Q: What does PBEsol+DMFT give for the aluminum nickel phosphide AlNiP [No. 194] (in the unit cell of MgNiP)?
A: The electronic heat capacity coefficient γ is 3.396 mJ/(mol K²).